Simulation summary

1. Sr₂SnGeTe₄ (space group P2/m), (10-1) surface, terminated by SrGeTe₂ over Te and, on the other side, terminated by Te over SrSn: r²SCAN+rVV10 mean surface energy γ 0.35 J m⁻², half the trace of the mean surface stress tensor (tensile positive) 0.2 N/m
2. high-temperature Ru₂Ge₃, (102) surface, terminated by a half layer of Ge over Ge and Ge: r²SCAN mean surface energy γ 1.57 J m⁻², half the trace of the mean surface stress tensor (tensile positive) 1.1 N/m
3. Zr₃Pt₄ (space group R-3), (11-20) surface, terminated by Zr over Pt and, on the other side, terminated by 2 Pt over Zr: r²SCAN mean surface energy γ 1.68 J m⁻², half the trace of the mean surface stress tensor (tensile positive) 1.7 N/m
4. Mg₂ZnAs₂ (space group P3m1), (01-11) surface, terminated by As over Zn and, on the other side, terminated by As over Mg: r²SCAN mean surface energy γ 0.76 J m⁻², half the trace of the mean surface stress tensor (tensile positive) -0.5 N/m
5. Cu2MgSiSe4 (space group I-42m), (105) surface, ending in Cu over Se and Mg and, on the other side, ending in Se over Cu, Si, Se and Se: r²SCAN mean surface energy γ 0.44 J m⁻², lowest empty surface level below the bottom of the conduction band 0.37 eV, half the trace of the mean surface stress tensor (tensile positive) 0.2 N/m
6. La2Co3NiP4 (space group P-4m2), (101) surface, ending in 0.5 La (out of 2 La) over NiP and, on the other side, ending in 1.5 La (out of 2 La) over CoP: r²SCAN mean surface energy γ 1.46 J m⁻², half the trace of the mean surface stress tensor (tensile positive) 1.7 N/m
7. Ag2TiO3 (space group C2/c), (110) surface, ending in Ag over O and, on the other side, ending in Ag over O and TiO: r²SCAN mean surface energy γ 0.73 J m⁻², energy of occupied surface states above the valence band maximum 0.34 eV, half the trace of the mean surface stress tensor (tensile positive) -0.2 N/m
8. ZrNi₄Ag (space group F-43m), (100) surface, terminated by 2 Ni over Zr and, on the other side, terminated by Ag over 2 Ni: r²SCAN mean surface energy γ 2.38 J m⁻², half the trace of the mean surface stress tensor (tensile positive) 2.1 N/m
9. BaCuN (space group C2/c), (100) surface, terminated by Cu over Ba and, on the other side, terminated by Ba over N: r²SCAN mean surface energy γ 1.04 J m⁻², half the trace of the mean surface stress tensor (tensile positive) 0.2 N/m
10. CsCl-type FeRh, (100) surface, terminated by Fe over Rh and, on the other side, terminated by Rh over Fe: r²SCAN mean surface energy γ 2.50 J m⁻², half the trace of the mean surface stress tensor (tensile positive) 1.5 N/m
11. La₂PdGa₁₀ (space group I4/mmm), (101) surface, terminated by Ga over Pd and, on the other side, terminated by La over Ga: r²SCAN mean surface energy γ 0.92 J m⁻², half the trace of the mean surface stress tensor (tensile positive) 1.4 N/m
12. MnFe₃Si₄ (space group R3), (11-20) surface, terminated by Si over FeSi and, on the other side, terminated by Si over MnSi: r²SCAN mean surface energy γ 1.98 J m⁻², half the trace of the mean surface stress tensor (tensile positive) 1.4 N/m